Compound  Symmetry  Theory  Result
AuGa8  No. 139  r²SCAN  unscreened intraband plasma energy 9.59 eV; smallest principal Drude plasma energy ħω_p 9.48 eV; ħω of the lowest plasmon 13.80 eV; localized surface plasmon resonance quality factor −ε_1/ε_2 at 633 nm 2.0; α_s (opaque sample) 10 %; luminous transmittance of a 10 nm thick film 9 %
LaNiSn2Zn  No. 129  r²SCAN  unscreened intraband plasma energy 4.06 eV; smallest principal Drude plasma energy ħω_p 2.57 eV; ħω of the lowest plasmon 13.43 eV; α_s (opaque sample) 45 %; luminous transmittance of a 10 nm thick film 25 %; width of the photon-energy range with hyperbolic dispersion 0.00 eV
CRe2SiTb  No. 63  r²SCAN  unscreened intraband plasma energy 3.32 eV; smallest principal Drude plasma energy ħω_p 2.40 eV; ħω of the lowest plasmon 19.38 eV; localized surface plasmon resonance quality factor −ε_1/ε_2 at 633 nm 0.03; α_s (opaque sample) 43 %; luminous transmittance of a 10 nm thick film 23 %
Fe2Ge2Pr  No. 139  r²SCAN  unscreened intraband plasma energy 3.88 eV; smallest principal Drude plasma energy ħω_p 3.69 eV; ħω of the lowest plasmon 15.75 eV; α_s (opaque sample) 48 %; luminous transmittance of a 10 nm thick film 32 %; width of the photon-energy range with hyperbolic dispersion 0.00 eV
N2SbSnZr4  No. 187  r²SCAN  unscreened intraband plasma energy 4.72 eV; smallest principal Drude plasma energy ħω_p 3.31 eV; ħω of the lowest plasmon 15.76 eV; α_s (opaque sample) 40 %; luminous transmittance of a 10 nm thick film 22 %; width of the photon-energy range with hyperbolic dispersion 0.00 eV
Ga2PdSc4Zn  No. 166  r²SCAN  unscreened intraband plasma energy 3.26 eV; ħω of the lowest plasmon 13.49 eV; α_s (opaque sample) 48 %; luminous transmittance of a 10 nm thick film 29 %; width of the photon-energy range with hyperbolic dispersion 0.00 eV; interband ε_2 averaged over 800–2500 nm 27
CaGa3Sc2  No. 123  r²SCAN  unscreened intraband plasma energy 3.75 eV; smallest principal Drude plasma energy ħω_p 2.37 eV; ħω of the lowest plasmon 13.66 eV; α_s (opaque sample) 41 %; luminous transmittance of a 10 nm thick film 21 %; width of the photon-energy range with hyperbolic dispersion 0.15 eV
Ir2Pt4W  No. 12  r²SCAN  unscreened intraband plasma energy 4.56 eV; smallest principal Drude plasma energy ħω_p 4.09 eV; localized surface plasmon resonance quality factor −ε_1/ε_2 at 633 nm 0.20; α_s (opaque sample) 29 %; luminous transmittance of a 10 nm thick film 11 %; width of the photon-energy range with hyperbolic dispersion 0.00 eV
Bi2In2PtSe2  No. 12  r2SCAN+rVV10  unscreened intraband plasma energy 3.26 eV; smallest principal Drude plasma energy ħω_p 2.26 eV; ħω of the lowest plasmon 15.09 eV; α_s (opaque sample) 53 %; luminous transmittance of a 10 nm thick film 23 %; width of the photon-energy range with hyperbolic dispersion 0.00 eV
Y4Rh7Sn6  Im-3m  r²SCAN  unscreened intraband plasma energy 2.84 eV; ħω of the lowest plasmon 15.11 eV; localized surface plasmon resonance quality factor −ε_1/ε_2 at 633 nm 0.05; α_s (opaque sample) 46 %; luminous transmittance of a 10 nm thick film 25 %; interband ε_2 averaged over 800–2500 nm 27
CaMg3Al2  C2/m  r²SCAN  unscreened intraband plasma energy 4.16 eV; smallest principal Drude plasma energy ħω_p 3.20 eV; ħω of the lowest plasmon 11.83 eV; localized surface plasmon resonance quality factor −ε_1/ε_2 at 633 nm 0.63; α_s (opaque sample) 28 %; luminous transmittance of a 10 nm thick film 17 %
MgPt6Zn  No. 123  r²SCAN  unscreened intraband plasma energy 6.10 eV; smallest principal Drude plasma energy ħω_p 6.04 eV; localized surface plasmon resonance quality factor −ε_1/ε_2 at 633 nm 0.28; α_s (opaque sample) 31 %; luminous transmittance of a 10 nm thick film 16 %; width of the photon-energy range with hyperbolic dispersion 0.00 eV